Formula & Space group & Case & Functional & Remark & Result & lab value \\
\hline
zinc-blende GaP & F-43m & Ga on P's site, in the growth that favours it most & r2SCAN with HSE06 band edges & - & midgap formation energy 1.66 eV & - \\
NiAsTe & Pmn2$_1$ & - & TM & - & V/N 18.8 A^3/atom & - \\
MgIr4Ga3 & P4/mmm & - & r2SCAN meta-GGA & - & real part of the dielectric function at 633 nm 3.2; imaginary part of the relative permittivity at 633 nm 15 & - \\
Cu$_2$MgSnTe$_4$ & P$\bar{4}$2m & 300 K & r2SCAN+rVV10 & - & median MFP of heat-carrying phonons 98 nm; κ-weighted median phonon speed 1.7 km s⁻¹; median relaxation time τ of the heat carriers 52 ps & - \\
P$_2$O$_2$Se & I4/mmm & - & MS2 & - & electronic density of states near the Fermi level (within about 0.2 eV) 0.128 states/eV per atom & - \\
Ag$_2$HgSiTeSe$_3$ & Cm & conduction-band electrons & r2SCAN + SOC & The undoped crystal's own electrons and holes change the coefficient by 10 μV/K or more up to 10¹⁸ per cm³ at 600 K and up to 10¹⁹ at 900 K, and the second set's often at heavier doping and lower temperature too. Those values hang on the gap, and on giving electrons and holes the same relaxation time. r2SCAN usually makes a gap too narrow. HSE06 gives these bands a gap of 0.81 eV & maximum PF/τ at 300 K 4.1 ×10¹⁰ W/(m K² s); maximum PF/τ at 600 K 14 ×10¹⁰ W/(m K² s); maximum PF/τ at 900 K 26 ×10¹⁰ W/(m K² s) & - \\
ε-Fe2N-type ditungsten carbide & - & under biaxial strain of -1% in the (11$\bar{2}$0) plane & GGA-PBEsol & - & electronic density of states near the Fermi level (within about 0.2 eV) 0.554 states/eV per atom; E(ε) − E(0) 5.293 meV/atom; direction-averaged in-plane stress σ$_{ip}$ (positive for tension) -6.566 GPa & - \\
Li$_2$PdO$_2$ & Immm & - & r2SCAN meta-GGA & - & a-axis hole effective mass 1.4 mₑ; m$_h$* along c 2.6 mₑ; m$_h$* along b 8.5 mₑ & - \\
Sr$_4$CaO$_5$ & I4/m & Ca self-interstitial, at the chemical potential limit most favorable to the defect & r2SCAN with HSE06 band edges & further charges may be stable & formation energy in the +2 charge state with the Fermi level at the valence band maximum -2.51 eV; formation energy in the 0 charge state with the Fermi level at the valence band maximum 7.17 eV & - \\
HgIn$_4$I$_2$Cl$_2$ & C2/m & - & r2SCAN+rVV10 & - & formation energy per atom -0.64 eV atom⁻¹ & - \\
C$_{13}$H$_{13}$NOSe & P$\bar{1}$ & - & HSE06 hybrid DFT & - & calculated energy gap 3.19 eV & - \\
LiEuCo$_4$P$_4$ & P4/mmm & - & r2SCAN meta-GGA & - & ρλ along the worst axis 19.9 ×10⁻¹⁶ Ω m²; degree of transport spin polarisation -9 % & - \\
CaCuMn$_2$Tc$_4$O$_{12}$ & Immm & - & r2SCAN+U & - & ρ 6.07 g cm⁻³; energy above the convex hull of competing phases 34 meV/atom & - \\
CaMnP2O7 & P-1, No. 2 & at 300 kelvin & r2SCAN+U & - & phonon thermal conductivity in the a direction inside one 100 nm grain 2.1 W/(m K); intragranular κ$_{lat}$ along the b axis (grain size 100 nm) 1.8 W/(m K); phonon thermal conductivity in the c direction inside one 100 nm grain 2.3 W/(m K) & - \\
RuNbO$_4$ & R$\bar{3}$m & - & GGA-PBEsol & - & electronic density of states near the Fermi level (within about 0.4 eV) 0.770 states/eV per atom & - \\
MgAs$_2$O$_4$ & P4$_2$/mbc & - & Meep, on r2SCAN with the gap of HSE06 & - & wire-grid PER at 248 nm 6.3 dB; wire-grid transmittance T at λ = 248 nm 79 % & - \\
Y$_2$CuScTe$_5$ & Cmc2$_1$ & - & r2SCAN+rVV10 & - & electron effective mass for density of states calculations 0.44 mₑ; 300 K effective density of conduction-band states N$_C$ 7.4e+18 cm^-3; energy offset of the second conduction band from the first 0.56 eV; valence-band hole effective mass 0.43 mₑ; DOS effective mass m*$_{DOS}$ (holes) 0.56 mₑ; N$_v$ at 300 K 1e+19 cm^-3 & - \\
CrSi & P213 & u: 8.3, j: 0.7, double counting: fixed, bands: r2scan, kelvin: 600 & r2SCAN+DMFT at 600 K with U = 8.3 eV, J = 0.7 eV and a fixed double counting, paramagnetic & - & charge gap of the paramagnetic DMFT solution 0.0 eV; largest PM-state long-lived site magnetic moment along one axis calculated with DMFT 0.79 Bohr magnetons; largest DMFT instantaneous local moment m$_{inst}$ along the spin quantisation axis 2.12 Bohr magnetons & CrSi (P213): band gap = 0 eV (metallic, no gap) \\
RuAl(110)–monolayer GaS interface & - & - & r2SCAN+rVV10 & - & unrelaxed work of separation W$_{sep}$ 1.328 J/m^2; vertical distance between the monolayer and the surface 2.354 Å; work function Φ of the contact 4.840 eV; vacuum level (VL) shift due to the added sheet -0.435 eV & - \\
RhNb$_2$O$_7$ & P1 & - & r2SCAN+rVV10 & - & calculated minimum direct energy gap 0.35 eV & - \\
iron(II) oxide (FeO) & C2/c & - & r2SCAN+U & - & m$_h$* along b 5.8 mₑ; effective hole mass along a direction tilted 10° from the c axis 11 mₑ; hole effective mass m$_h$* at 10° from the (100) normal 17 mₑ & - \\
Ca$_4$RhBi & C2/c & - & r2SCAN meta-GGA & - & calculated band gap with SOC 0.00 eV & - \\
wolframite-type ScTaO4 & P2/c & F on O's site, site 4g at 0.24 0.12 0.59 & r2SCAN with HSE06 band edges & - & unpaired electron number in the q = +1 state 0.00; unpaired electron number in the q = 0 state 1; unpaired electron number in the q = -1 state 0.00 & - \\
CaMg$_3$Al$_8$ & P3m1 & substitutional Ge impurity at the Al site (site 4 of 4), substituted fraction x = 1/24 & r2SCAN+SOC & doubtful: it includes the strain energy of another functional's geometry & ΔE$_{sub}$ 0.06 eV & - \\